First-principles data

compound & space group & method & isochoric heat capacity (50 K) [J/(mol K)] & isochoric heat capacity (100 K) [J/(mol K)] & isochoric heat capacity (200 K) [J/(mol K)] & isochoric heat capacity (298 K) [J/(mol K)] & isochoric heat capacity (600 K) [J/(mol K)] & isochoric heat capacity (1000 K) [J/(mol K)] & experiment \\
\hline
KVH₂P₂O₆ & No. 36 & r²SCAN+U & 37 & 86 & 145 & 181 & 242 & 271 & - \\
AuAg₃S₂ & No. 214 & DFT-r2SCAN & 79.2 & 114.0 & 136.8 & 143.4 & 148.2 & 148.8 & - \\
Ca₂BaP₂ & No. 164 & r²SCAN+rVV10 & 36.0 & 77.5 & 108.5 & 117.0 & 122.5 & 124.0 & - \\
IrScFeO₆ & No. 163 & r²SCAN+U & 18.9 & 60.3 & 130.5 & 169.2 & 207.9 & 217.8 & - \\
HgAg₂GeS₄ & No. 121 & DFT-r2SCAN & 76.8 & 123.2 & 169.6 & 184.0 & 195.2 & 198.4 & - \\
CoCu₂SiO₅ & No. 12 & r²SCAN+U & 24.3 & 68.4 & 128.7 & 163.8 & 203.4 & 216.0 & - \\
CuK₂As & No. 63 & r²SCAN+rVV10 & 46.4 & 77.2 & 92.8 & 96.4 & 98.8 & 99.6 & - \\
MgCu₂O₄ & No. 160 & DFT-r2SCAN & 11.2 & 43.4 & 102.9 & 133.7 & 162.4 & 170.1 & - \\
ThCaK₂Se₄ & No. 10 & r²SCAN+rVV10 & 80.0 & 150.4 & 184.8 & 192.8 & 197.6 & 199.2 & - \\
CoCs₂S₂ & No. 72 & r²SCAN+rVV10 & 57.0 & 89.5 & 112.0 & 118.5 & 123.0 & 124.0 & - \\
LiLuSiO4 & Pnma & DFT-r2SCAN & 18.9 & 51.1 & 97.3 & 123.9 & 156.8 & 167.3 & - \\
Ba4Gd2Cd3S10 & Cmc21 & r²SCAN+rVV10 & 167 & 312 & 418 & 446 & 467 & 471 & - \\
YbBr₂ & No. 60 & r²SCAN+rVV10 & 43.5 & 63.3 & 71.7 & 73.2 & 74.4 & 74.7 & - \\
Zn3Al2Se6 & R3 & DFT-r2SCAN & 86 & 167 & 233 & 254 & 270 & 273 & - \\
NiLaIO₆ & No. 149 & DFT-r2SCAN & 28.8 & 70.2 & 133.2 & 169.2 & 207.0 & 217.8 & - \\
HgGa4As4S & R3m & DFT-r2SCAN & 76 & 150 & 214 & 232 & 245 & 248 & - \\
BP₃N₆ & No. 14 & DFT-r2SCAN & 4 & 24 & 76 & 121 & 196 & 227 & - \\
ScBiSe₃ & No. 11 & r²SCAN+rVV10 & 51.0 & 91.5 & 114.0 & 120.0 & 123.5 & 124.5 & - \\
NbF₄ & No. 139 & r²SCAN+rVV10 & 25.5 & 58.0 & 88.5 & 103.0 & 118.0 & 122.0 & - \\
GaMgAgSe₃ & No. 8 & r²SCAN+rVV10 & 55.2 & 98.4 & 131.4 & 141.0 & 147.6 & 148.8 & - \\
Cu₃Sm₃Sb₄ & No. 220 & DFT-r2SCAN & 104 & 191 & 232 & 242 & 247 & 249 & - \\
BiLaCaSrO₆ & No. 7 & DFT-r2SCAN & 43 & 101 & 174 & 208 & 237 & 245 & - \\
tungstenite (WS₂) & No. 194 & r²SCAN+rVV10 & 9.9 & 26.4 & 52.2 & 63.0 & 71.7 & 73.5 & heat capacity 15.188 cal/(mol K) (298 K) \\
SnBSe3 & P1 & r²SCAN+rVV10 & 40.5 & 73.0 & 98.0 & 109.0 & 120.0 & 123.0 & - \\
Ga₂NiS₄ & No. 5 & DFT-r2SCAN & 37.8 & 84.0 & 136.5 & 155.4 & 169.4 & 172.9 & - \\
orthorhombic SiAs₂ & - & r²SCAN+rVV10 & 18.3 & 38.1 & 58.5 & 66.3 & 72.6 & 74.1 & - \\
Zr₃Gd₄O₁₂ & No. 2 & DFT-r2SCAN & 59 & 160 & 306 & 378 & 445 & 464 & - \\
Rb2PtC2 & P-3m1 & DFT-r2SCAN & 52.5 & 74.0 & 94.0 & 103.5 & 114.5 & 119.5 & - \\
MnY₄OSe₆ & No. 186 & DFT-r2SCAN & 103 & 203 & 265 & 282 & 295 & 298 & - \\
Cr₄CoNiS₈ & No. 216 & DFT-r2SCAN & 42 & 144 & 265 & 307 & 337 & 344 & - \\
hexagonal CdLiBO₃ & - & DFT-r2SCAN & 16.8 & 40.8 & 78.0 & 99.6 & 129.6 & 141.6 & - \\
WPaLi₂O₆ & No. 2 & DFT-r2SCAN & 30 & 79 & 158 & 198 & 234 & 244 & - \\